At the r²SCAN level, Ti6RuCu (I4/mmm) shows a cell volume V of 251.6 Å³ and a number of formula units Z of 2. According to PBE, Mg3SnO (Pm-3m) has a unit cell volume (5 atoms) of 84.61 Å³ and a volume per atom of 16.92 Å³. At the LDA level, NbReS2Se2 (P-6m2) shows a cell volume V (6 atoms) of 111.7 Å³. According to PET-OMAD-S (machine-learned potential), Nb4Mo (I4/m) has a cell volume of 170.6 Å³ and a number of formula units Z of 2. At the PBE0 level, NbCoGe (F-43m) shows a unit cell volume of 179.4 Å³, a number of formula units Z of 4 and a volume per atom of 14.95 Å³. At the HSE06 level, KAg2SbS4 (I-42m) shows a cell volume V of 418.7 Å³ and a number of atoms in the cell of 16. According to PBE, Ga4AlAs2Sb3 (R3m) has a cell volume (hexagonal axes) of 827.9 Å³, a number of formula units Z of 3 and a volume per atom of 27.60 Å³. According to MACE-MPA-0 (machine-learned potential), Sr2AsVO6 (P4/mmm) has a unit-cell volume of 121.8 Å³ and a number of formula units Z of 1.